Computed values

intermetallic LaPtNiSn in #160 by DFT-PBEsol => ΔH_f -0.7 eV per atom
aluminum arsenide AlAs, Si-Te pair (Si_Al–Te_As) by DFT-HSE06 => total magnetization for charge state q = +2 0 Bohr magnetons, total magnetization for charge state q = 0 0 Bohr magnetons
Ga2GeO5 in #58, 600 K by DFT-r2SCAN => median phonon mean free path for heat conduction 4.4 nm, median speed of heat-carrying phonons 3.1 km/s, thermal-conductivity-weighted median phonon lifetime 1.3 ps
RbSi2O5H in #33 by DFT-r2SCAN => electron band mass 0.49 m_0